Simulation summary

AFQMC on the volume (against r2SCAN) run on SrYScTe₄ in #10 finished: relative AFQMC correction to the equilibrium volume = -2.3 %